At the DFT (PBEsol) level, LiCuTe (F-43m) shows an elastic constant C44 of 30.25 GPa, a Poisson's ratio (Hill average) of 0.311, a longitudinal speed of sound in a polycrystal of 3.888 km/s, a transverse speed of sound in a polycrystal of 2.036 km/s and an elastic Debye temperature of 252.3 K. According to PET-OMat-S (machine-learned potential), CaAg2 (#191) has an elastic constant C44 of 15.38 GPa, a Poisson's ratio (Hill average) of 0.331, a longitudinal speed of sound in a polycrystal of 3.190 km/s, a transverse speed of sound in a polycrystal of 1.603 km/s and an elastic Debye temperature of 185.6 K. At the PET-OMat-S (machine-learned potential) level, MnFe3Ge4 (#146) shows an elastic constant C44 of 72.51 GPa, a Poisson's ratio (Hill average) of 0.243, a longitudinal speed of sound in a polycrystal of 5.246 km/s, a transverse speed of sound in a polycrystal of 3.055 km/s and an elastic Debye temperature of 429.5 K. At the hybrid DFT (HSE06) level, Ga5AlP2Sb4 (P3m1) shows an elastic constant C44 of 34.17 GPa, a Poisson's ratio (Hill average) of 0.243, a Vickers hardness (empirical estimate) of 5.729 GPa, a longitudinal speed of sound in a polycrystal of 4.771 km/s, a transverse speed of sound in a polycrystal of 2.780 km/s and an elastic Debye temperature of 309.7 K. According to DFT (PBEsol), Y6CoO12 (#148) has an elastic constant C44 of 55.80 GPa, a largest spin moment on one atom of 1.567 μB, a Poisson's ratio (Hill average) of 0.342, a longitudinal speed of sound in a polycrystal of 6.499 km/s, a transverse speed of sound in a polycrystal of 3.183 km/s and an elastic Debye temperature of 454.4 K. At the DFT (PBEsol) level, ordered Cd0.4Zn0.6S0.4Te0.6 (#160) shows an elastic constant C44 of 17.73 GPa, a Poisson's ratio (Hill average) of 0.330, a longitudinal speed of sound in a polycrystal of 3.825 km/s, a transverse speed of sound in a polycrystal of 1.926 km/s and an elastic Debye temperature of 215.4 K. According to SevenNet-0 (machine-learned potential), BaMgSbH (P4/nmm) has an elastic constant C44 of 21.07 GPa, a Poisson's ratio (Hill average) of 0.289, a longitudinal speed of sound in a polycrystal of 3.333 km/s, a transverse speed of sound in a polycrystal of 1.814 km/s and an elastic Debye temperature of 202.6 K. At the DFT (PBEsol) level, LiSr2CuO4 (P4/mmm) shows an elastic constant C44 of 50.01 GPa, a Poisson's ratio (Hill average) of 0.264, a longitudinal speed of sound in a polycrystal of 5.989 km/s, a transverse speed of sound in a polycrystal of 3.392 km/s and an elastic Debye temperature of 478.1 K. According to PET-OMAD-S (machine-learned potential), CaCrO4 (I41/amd) has an elastic constant C44 of 32.39 GPa, a Poisson's ratio (Hill average) of 0.316, a longitudinal speed of sound in a polycrystal of 6.042 km/s, a transverse speed of sound in a polycrystal of 3.132 km/s and an elastic Debye temperature of 438.6 K.